First-principles data

formula	space group	functional	unit-cell volume (Z = 4) [Å³]
Gd3Si2S8Br	C2/c	r2SCAN	1261
double perovskite Ba2MgTeO6	-	HSEsol	521.2